Calculated properties

perturbation theory (r²SCAN) run on WO3 (Pbcm) finished: electronic contribution to the dielectric constant as entered in AMSET = 5.3
r2SCAN meta-GGA run on tungsten-copper metallic glass (59 at.% W and 41 at.% Cu) (remark: a learned potential made the glass) finished: phonon heat capacity C_v(500 K) in the harmonic approximation = 0.182 J g⁻¹ K⁻¹, phonon heat capacity C_v(600 K) in the harmonic approximation = 0.183 J g⁻¹ K⁻¹
r²SCAN+rVV10 run on Pd(001) on Mo-ended Mo2B(001) (CuAl2 structure) finished: W_sep = 5.44 J/m2, work of adhesion (limited to the metal's work of cohesion) = 4.20 J/m2, Young's contact angle = 0 degrees, interfacial separation = 2.16 Å
r2SCAN meta-GGA run on La2NiPt3As4 (P-4m2) finished: 5d-projected electron count per Pt site in the occupied bands = 8.8, Pt 5d-band center vs. E_F (occupied states) = -4.10 eV, 4s-projected electron count per As site in the occupied bands = 1.6, As 4s-band center vs. E_F (occupied states) = -11.80 eV, 4p-projected electron count per As site in the occupied bands = 3.5, As 4p-band center vs. E_F (occupied states) = -4.41 eV
r2SCAN meta-GGA run on Pd2PtZn5 (I4/mmm) finished: V/N = 14.0 Å³ per atom
r²SCAN+U run on K2MnF6(10-10) (P6_3mc), terminated by half a plane of K over F finished: mean of the two principal surface stresses (tension positive) = -0.3 N/m
PET-OMat-S (machine-learned potential) run on CoGe (P6_3/mmc), starting from the wurtzite structure finished: E − E(C2/m) = 455.9 meV atom⁻¹
HSE06 + SOC run on ZnSb2 (P2_1/c), holes finished: peak τ-scaled power factor σS²/τ at 300 K = 8.2 ×10¹⁰ W/(m K² s), peak τ-scaled power factor σS²/τ at 600 K = 17 ×10¹⁰ W/(m K² s), peak τ-scaled power factor σS²/τ at 900 K = 25 ×10¹⁰ W/(m K² s)
r²SCAN + SOC run on YRh3Si2 (P6/mmm), holes (remark: The undoped crystal's own electrons and holes change the coefficient by 10 μV/K or more up to 10²¹ per cm³ at 300 K, up to 10²¹ at 600 K and up to 10²¹ at 900 K, and the second set's often at heavier doping and lower temperature too. Those values, of which some even have their sign reversed, hang on the overlap, and on giving electrons and holes the same relaxation time. HSE06 gives these bands no gap) finished: Seebeck coefficient S at T = 900 K and doping concentration 1e+18 cm⁻³ = -7 μV K⁻¹, Seebeck coefficient S at T = 900 K and doping concentration 1e+19 cm⁻³ = -7 μV K⁻¹, Seebeck coefficient S at T = 900 K and doping concentration 1e+20 cm⁻³ = -7 μV K⁻¹, Seebeck coefficient S at T = 900 K and doping concentration 1e+21 cm⁻³ = -4 μV K⁻¹
r2SCAN meta-GGA run on La2TiIr4Ga3 (P-4m2) finished: ε_2^inter(0.5 eV) = 54, ε_2^inter(0.75 eV) = 43, ε_2^inter(1 eV) = 22, ε_2^inter(1.25 eV) = 31, ε_2^inter(1.5 eV) = 26, ε_2^inter(2 eV) = 18
r2SCAN meta-GGA run on AlIrO4 (Cmmm) finished: shear elastic modulus = 130 GPa, elastic modulus = 333 GPa
r2SCAN meta-GGA run on matlockite-type GdOCl, at 300 kelvin finished: lattice thermal conductivity κ_L = 5.4 W/mK, lattice thermal conductivity without isotope scattering = 5.5 W/mK, lattice thermal conductivity κ_L for 100 nm grains = 4.4 W/mK, phonon thermal diffusivity D_ph = 2.6 mm²/s, ρc_v = 2.07 MJ/(m³ K), specific-heat-weighted anharmonic phonon linewidth in percent of frequency = 2.3
r²SCAN + SOC run on CsPO3 (Pnma), holes (remark: The holes are so heavy that they may hop rather than move in bands, which the calculation assumes) finished: Seebeck coefficient S at T = 300 K and doping concentration 1e+18 cm⁻³ = 746 μV K⁻¹, Seebeck coefficient S at T = 300 K and doping concentration 1e+19 cm⁻³ = 548 μV K⁻¹, Seebeck coefficient S at T = 300 K and doping concentration 1e+20 cm⁻³ = 352 μV K⁻¹, Seebeck coefficient S at T = 300 K and doping concentration 1e+21 cm⁻³ = 168 μV K⁻¹
r²SCAN+rVV10 run on TlGeI3 (Pnma) finished: zz component of the Tl electric-field-gradient tensor in its principal axis system = -2.59 ×10²¹ V/m², thallium electric field gradient (EFG) asymmetry parameter = 0.52, zz component of the Ge electric-field-gradient tensor in its principal axis system = -2.24 ×10²¹ V/m², germanium electric field gradient (EFG) asymmetry parameter = 0.17, absolute value of eQV_zz/h at the germanium nucleus = 10.6 MHz, maximum germanium nuclear quadrupole resonance (NQR) frequency = 1.76 MHz
r²SCAN+rVV10 run on HgFeCl14 (C2) finished: mean local plus induced spin moment per Fe atom = 4 μB
DFT (PBEsol) run on AgCu2AlIn3 (Amm2) finished: formation energy from the elements = 0.09 eV atom⁻¹